Computed values

r2SCAN meta-GGA run on Na2LiAs (P63/mmc) finished: hole eff. mass (ab plane) = 0.75 m_e, mh* (∥ c) = 19 m_e
r2SCAN+rVV10 run on PbDyAgCl6 (P-31c) finished: hole eff. mass (ab plane) = 2.0 m_e, mh* (∥ c) = 2.3 m_e
r2SCAN+rVV10 run on K3 Pm2 Sm1 Te6 (C2/m, No. 12) finished: hole mass along the b-axis = 0.39 m_e, mh* along a = 0.39 m_e, effective mass of holes along c* = 2.0 m_e
r2SCAN+U run on Mg1 Ni1 O6 Y2 (P2_1/c, No. 14) finished: hole mass 5° off the ab-plane normal = 1.4 m_e, hole mass along the b-axis = 7.0 m_e, effective mass of holes at 5° to the a-axis = 8.8 m_e
r2SCAN+rVV10 run on Ba1 Br6 In2 (R3, No. 146) finished: hole eff. mass (ab plane) = 3.6 m_e, mh* (∥ c) = 0.73 m_e
r2SCAN meta-GGA run on O6 Pa1 Sr2 Tl3 (C2/m, No. 12) finished: hole mass 7° off the ab-plane normal = 0.86 m_e, hole mass along the b-axis = 0.94 m_e, effective mass of holes at 7° to the a-axis = 2.7 m_e
r2SCAN+U run on RbCoSbF6 (P3) finished: hole eff. mass (ab plane) = 3.1 m_e
r2SCAN meta-GGA run on Al1 Bi1 O3 (P2_1/c, No. 14) finished: mh at 6° to the (100) plane normal = 0.95 m_e, effective mass of holes at 6° to the c-axis = 2.6 m_e, hole mass along the b-axis = 3.2 m_e
r2SCAN+U run on Cs1 F12 K2 Mo3 (R-3m, No. 166) finished: hole eff. mass (ab plane) = 4.1 m_e
r2SCAN+rVV10 run on C11H9BrCl2O2 (P-1, No. 2) finished: m*h (13° off [11−1]) = 4.3 m_e, mh at 23° to the (100) plane normal = 11 m_e, m*h (15° off [011]) = 22 m_e
r2SCAN meta-GGA run on Bi2MgHfO6 (P21/c) finished: hole mass 4° off the ab-plane normal = 1.1 m_e, hole mass along the b-axis = 3.1 m_e, effective mass of holes at 4° to the a-axis = 4.4 m_e
r2SCAN+rVV10 run on Bi1 Rb3 Sc2 Se6 (C2/m, No. 12) finished: mh* along a = 0.73 m_e, hole mass along the b-axis = 0.89 m_e, effective mass of holes along c* = 13 m_e